PET-OMat-S (machine-learned potential) predicts that AlHg₂CuSe₄ in I4̄2m has a cell volume V of 419.0 Å³ and a number of atoms in the cell of 16.
r²SCAN predicts that zinc-blende indium(III) antimonide in F4̄3m has a cell volume V (8 atoms) of 279.1 Å³ and a volume per atom of 34.88 Å³.
MS2 gives B2 cesium iodide a volume of the conventional unit cell of 98.14 Å³, a number of formula units Z of 1 and a volume per atom of 49.07 Å³.
rSCAN gives hafnium(IV) nitride in Fd3̄m a unit cell volume of 730.9 Å³ and a number of formula units Z of 8.
r²SCAN gives TiPS in Immm a conventional cell volume (Z = 4) of 185.4 Å³ and a volume per atom of 15.45 Å³.
r2SCAN+rVV10 gives Ga₂CuRh in P2₁ a unit cell volume of 108.6 Å³, a number of atoms in the cell of 8 and a volume per atom of 13.57 Å³.
r²SCAN predicts that ZrCa₆S₈ in Fm3̄m has a unit-cell volume of 1447 Å³ and a number of atoms in the cell of 60.
r²SCAN gives LiCd₂Ge in F4̄3m (remark: doubtful) a unit cell volume of 311.9 Å³, a number of formula units Z of 4 and a volume per atom of 19.49 Å³.